Simulation summary

At the r2SCAN level, Ba3SrRu2O9 (C2/c) shows a cell volume of 933.0 Å³, a number of atoms in the cell of 60 and a volume per atom of 15.55 Å³.